First-principles data

LuNi2B2C in I4/mmm
functional: PBEsol
conventional cell volume: 123.3 Å³
number of formula units Z: 2
volume per atom: 10.27 Å³